Simulation summary

Task: estimate the r2SCAN meta-GGA result for AlScZn [Immm, No. 71].
Answer: principal EFG component Vzz at the Sc site -3.09 ×10²¹ V/m², asymmetry parameter of the electric field gradient at Sc 0.07, magnitude of CQ(Sc) 16.4 MHz, position of the highest-frequency peak in the scandium NQR spectrum 3.52 MHz, principal EFG component Vzz at the Zn site 4.67 ×10²¹ V/m² and asymmetry parameter of the electric field gradient at Zn 0.00

Q: What does r2SCAN+U give for Ba₂NiO₈P₂ [P2₁/c, No. 14]?
A: The principal EFG component Vzz at the Ni site is 2.61 ×10²¹ V/m², the asymmetry parameter of the electric field gradient at Ni is 0.42, the magnitude of CQ(Ni) is 10.2 MHz and the position of the highest-frequency peak in the nickel NQR spectrum is 5.26 MHz.